Task: estimate the LDA result for trigonal Fe2Mn in P-3m1.
Answer: unit cell volume 30.80 Å³, number of formula units Z 1 and volume per atom 10.27 Å³

Task: estimate the r²SCAN result for trigonal In4NAs2P in P3m1.
Answer: unit cell volume (Z = 1) 194.9 Å³ and volume per atom 24.36 Å³

Task: estimate the HSE06 result for orthorhombic Cu2HgSiTe2S2 in Fmm2.
Answer: unit cell volume (Z = 4) 764.0 Å³

Q: What does PBE give for trigonal Ba3HfTi2O9 in P-3m1?
A: The unit cell volume (15 atoms) is 203.4 Å³ and the volume per atom is 13.56 Å³.

Q: What does SevenNet-0 (machine-learned potential) give for monoclinic Y5CS5 in C2/m?
A: The unit cell volume (Z = 2) is 488.8 Å³ and the volume per atom is 22.22 Å³.

Q: What does PET-OMAD-S (machine-learned potential) give for tetragonal SnBiSbS4 in I-4m2?
A: The unit-cell volume (14 atoms) is 342.3 Å³.

Q: What does r²SCAN give for trigonal Y2Zr4C3N3 in P-3m1?
A: The cell volume (Z = 1) is 160.4 Å³.

Task: estimate the HSE06 result for trigonal NbWSi2C4 in P3m1.
Answer: unit-cell volume 93.90 Å³ and number of formula units Z 1

Task: estimate the r²SCAN result for tetragonal KNiO2 in P4/nmm.
Answer: cell volume V 112.1 Å³ and number of formula units Z 2

Task: estimate the r²SCAN+rVV10 result for Cs6HgBr5 in C2/m.
Answer: unit cell volume 1164 Å³ and number of formula units Z 2

Q: What does SevenNet-l3i5+D3(BJ) (machine-learned potential) give for Sr2GaTaO6 in I4/m?
A: The cell volume V (Z = 2) is 248.6 Å³ and the volume per atom is 12.43 Å³.

Task: estimate the MS1 result for Ca2HfOS3 in Immm.
Answer: cell volume (Z = 2) 296.0 Å³ and volume per atom 21.14 Å³

Q: What does HISS give for Si in Ia-3?
A: The unit cell volume (16 atoms) is 289.0 Å³.

Task: estimate the MACE-MPA-0 (machine-learned potential) result for tetragonal ZrLiAg in P4/nmm.
Answer: unit cell volume 112.9 Å³ and number of formula units Z 2

Task: estimate the r²SCAN0 result for orthorhombic lithium tetrahydridoborate.
Answer: cell volume V 204.5 Å³ and number of formula units Z 4

Q: What does PBE give for orthorhombic KAs in P2_12_12_1?
A: The volume of the conventional unit cell (16 atoms) is 523.0 Å³.